Simulation summary

* cubic NbO3Ra (space group Pm-3m, #221): DFT-r2SCAN density 8.56 g/cm³, cohesive energy 6.30 eV/atom, states at Fermi level 0.26 per eV per atom
* Al2SnO4 (space group Ama2): r2SCAN+rVV10 density 4.06 g/cm³, energy above competing phases 108 meV/atom, cohesive energy 5.91 eV/atom